First-principles data

With HSE06+BSE, we obtain for K2PdH6 (Fm-3m) a RI at 589 nm (incl. excitons) of 2.021. Calculations on CsSnF<sub>2</sub>Br (Cm, no. 8) (+1.5% uniaxial strain along [010]) with DFT-PBEsol yield a lowest optical phonon frequency at Γ (imaginary shown as negative) of 45.37 cm⁻¹, an ε<sub>∞</sub> (isotropic average) of 3.257 and a zero-frequency electronic refractive index (directional average) of 1.805. Calculations on R-3m PdCoO2(0001) on Fm-3m K2Te(110), fit 3 with r2SCAN+rVV10 (remark: this method failed a lab check: work of separation) yield a work of interfacial separation of 1.51 J m-2. Calculations on Li<sub>4</sub>MnRhO<sub>6</sub> (C2, no. 5) with r2SCAN+U yield a T<sub>CW</sub> of -9.1 K. With r2SCAN with HSE06 band edges, we obtain for F on O's site in TiSnO4 (Cm) (site 2a at 0.12 0 0.78, in the growth that favours it most) (remark: further charges may be stable) a defect formation energy ΔH<sub>D</sub>,q (q = +1, E<sub>F</sub> = E<sub>V</sub>) of -2.84 eV and a defect formation energy ΔH<sub>D</sub>,q (q = 0, E<sub>F</sub> = E<sub>V</sub>) of 0.27 eV. Calculations on CdCN<sub>2</sub> (cadmium cyanamide) (R-3m, no. 166) (+1.2% shear strain between [11-20] and [1-100]) with DFT-HSE06 yield a calculated band gap of 3.63 eV. Calculations on AsP (C2/m, no. 12) with r2SCAN+rVV10 with HSE06 band edges yield a depth of the n-type pinning level below E<sub>C</sub> of -0.69 eV. Calculations on Sc<sub>6</sub>P<sub>3</sub>Se<sub>2</sub>S (C2/m, no. 12) with DFT-r2SCAN yield a formation energy per atom of -1.88 eV per atom.